Computed values

Ag3GaI4 (P63/mmc) by r2SCAN+rVV10 => net moment 0.00 μB/atom
LaTiSe3 (Pnma) by DFT-r2SCAN => net moment 0.00 μB/atom
tetragonal Cu2WTe4 (I-42m) by DFT-r2SCAN => net moment 0.00 μB/atom
rock-salt YTe (Fm-3m) by r2SCAN+rVV10 => net moment 0.00 μB/atom
monoclinic VCu (P21/m) by DFT-r2SCAN => net moment 0.00 μB/atom
monoclinic BiCu2F6 (C2/m) by DFT-r2SCAN => net moment 0.11 μB/atom
rhombohedral Ti4C3Bi (R-3m) by DFT-r2SCAN => net moment 0.00 μB/atom
orthorhombic Ca2MnGaSe5 (Cmc21) by DFT-r2SCAN => net moment 0.44 μB/atom